Calculated properties

Calculations on AsCdPSn (space group I212121, #24) with HSE06+D3 yield a magnetic moment per atom of 0.00 Bohr magnetons per atom. Calculations on IrPt2Zn6 (space group C2/m) with r²SCAN yield a density of states at the Fermi level with spin-orbit coupling of 0.24 per eV per atom and a cohesive energy E_c including the spin-orbit interaction of 3.19 eV/atom. Calculations on intermetallic Ba2PdPt3In4 (space group P-4m2, #115) with r²SCAN yield a ⟨q_Bader⟩(Ba) of 1.32 e, a ⟨q_Bader⟩(Pd) of -0.70 e, a ⟨q_Bader⟩(Pt) of -1.29 e and a ⟨q_Bader⟩(In) of 0.48 e. Calculations on I4SeTl6 (space group P4/mnc, #128) with r²SCAN+rVV10 and r²SCAN yield an electron–LO-phonon coupling constant α_e of 1.47, a conduction-band polaron binding energy of 20 meV, an electron polaron effective mass of 0.31 m0, a Fröhlich α (holes) of 1.76, a stabilisation energy of the hole polaron of 24 meV and a m_pol (holes) of 0.47 m0. Calculations on MgFeP4O12 (space group C2/c) with r²SCAN+U yield a maximum phonon frequency of 1378 cm⁻¹, a zone-center wavenumber ν_LO of the highest longitudinal mode of 1370 cm⁻¹, a phonon band center of 529 cm⁻¹, a Debye temperature Θ_D based on the mean phonon frequency ⟨ω⟩ of 1014 K, a largest frequency gap in the phonon band structure of 105 cm⁻¹ and a ZPE of 98.3 meV per atom. With PET-OMat-S (machine-learned potential), we obtain for SrCa2O3 (space group P-3m1) a VRH shear modulus G of 65.21 GPa, a VRH Young's modulus of 159.4 GPa, a stiffness matrix element C11 of 179.9 GPa, a stiffness matrix element C12 of 54.59 GPa, a stiffness matrix element C13 of 51.31 GPa and a stiffness matrix element C33 of 187.4 GPa. Calculations on PdV2S4 (space group P-1) with r²SCAN yield a B/G of 1.79, a longitudinal elastic wave velocity (v_l) of 5.04 km s⁻¹, a shear wave velocity of 2.85 km s⁻¹, a mean sound velocity v_m of 3.17 km s⁻¹, a T_D of 365 K and a κ_ph,min of 0.89 W/m-K. With r²SCAN+rVV10, we obtain for the mercury indium chloride Hg3In4Cl4 (space group Amm2, #38) an electron effective mass m_e* along the a direction of 0.15 m0, an electron mass parallel to the b-axis of 0.38 m0 and an electron m* (∥ c) of 1.1 m0. With r²SCAN, we obtain for the strontium iridium tin germanide Sr2Ir4SnGe3 (space group P-4m2, #115) a 4s-projected electron count per Ge site in the occupied bands of 1.5, a DOS-weighted average of E − E_F over occupied Ge 4s states of -9.39 eV, a 4p-projected electron count per Ge site in the occupied bands of 2.9 and a DOS-weighted average of E − E_F over occupied Ge 4p states of -3.98 eV. With HSE06, we obtain for the Pb_{Se}⁰ defect (site 2 of 2) in Pb7Se4Te3 (space group Immm, #71) (28-atom cell, chemical potentials of the pure elements) (remark: doubtful: it includes the strain energy of another functional's geometry) a formation enthalpy of 3.06 eV. Calculations on SrInAl (space group Ima2) with r²SCAN yield an ε_2^inter(0.5 eV) of 23, an ε_2^inter(0.75 eV) of 26, an ε_2^inter(1 eV) of 30, an ε_2^inter(1.25 eV) of 27, an ε_2^inter(1.5 eV) of 26 and an ε_2^inter(2 eV) of 31. Calculations on an isolated Cu impurity in tungsten silicide W5Si3 (space group P4/nmm, #129) with r²SCAN yield a solution energy of Cu relative to its pure element of 0.92 eV, a solution energy of Cu at the solubility limit of 0.92 eV and a Cu impurity relaxation volume Ω_rel of -3.1 Å^3. Calculations on the magnesium gallium telluride MgGa2Te4 (space group C2, #5) with revTPSS yield an average volume per atom of 32.3 A^3/atom. Calculations on Sb on InGaAs2(110) with r²SCAN with HSE06 band edges (remark: this method failed a lab check: a barrier's change between two contacts on one III–V crystal; this method failed a lab check: a barrier's change between two nitrides or other such compounds on Si or Ge) yield a Schottky barrier Φ_n of 0.07 eV and a Schottky barrier Φ_p of 0.45 eV. With r²SCAN+U, we obtain for Rb2La2PuO6 (space group C2/m) an onset of opposite-spin states below the top of the valence band of 1.16 eV and an energy of the other spin channel's band edge above the conduction band minimum of 1.00 eV. With r²SCAN, we obtain for the cesium aluminum tin fluoride CsAlSnF6 (space group Cm, #8) an average volume per atom of 17.6 A^3/atom. Calculations on S2SeZn3 (space group Cc, #9) with r²SCAN yield a formation energy relative to the convex hull of 6 meV per atom, an E_coh of 3.07 eV/atom and a D_calc of 4.56 g/cm^3. With r²SCAN+rVV10, we obtain for the (331) surface plane of D03 LaMg3 a work function φ of 3.18 eV. With r²SCAN, we obtain for the vanadium boride VB3 (space group C2/m, #12) a D_calc of 4.60 g/cm^3, an E_compound − E_competing phases of 72 meV per atom, an E_coh of 6.32 eV/atom and a density of states at the Fermi level of 0.34 per eV per atom. Calculations on Ba2F8Ge (space group C2/m, #12) with r²SCAN shifted to the HSE06 gap yield a static index of refraction (electronic only) of 1.50, an ε_∞ of 2.25, a refractive index n (λ = 589 nm) of 1.51, a long-wavelength Δn of 0.015, an optical birefringence at 589 nm of 0.015 and an Abbe value of 98. Calculations on I3K7O2 (space group Cmmm, #65) with r²SCAN+rVV10 shifted to the HSE06 gap yield a computed absorption onset relative to the band gap of 0.27 eV, a direct-transition absorption onset at α = 10 × 10⁴ cm⁻¹ of 5.16 eV, an optical absorption coefficient for vertical transitions at a wavelength of 589 nm of 0.00 per μm and a limiting efficiency of a 0.5-micrometre-thick solar cell based on the direct absorption spectrum of 9.8 %. With r²SCAN, we obtain for TiIr3SiGe (space group P-6m2) a DOS within ~0.2 eV of E_F of 0.809 states/eV per atom. Calculations on C13H14O6 (space group P-1, #2) with r²SCAN+rVV10 yield a minimum H–O interatomic distance of 1.01 Å, a minimum C–H interatomic distance of 1.08 Å, a minimum C–O interatomic distance of 1.21 Å and a first-neighbor distance r(C–C) of 1.39 Å. With r²SCAN+rVV10, we obtain for cubic RbI(100) on an orthorhombic GeAsSe(001) substrate an interface separation energy of 0.231 J m-2, a minimum interfacial distance of 3.77 Å and an interface dipole Δ of -0.127 eV.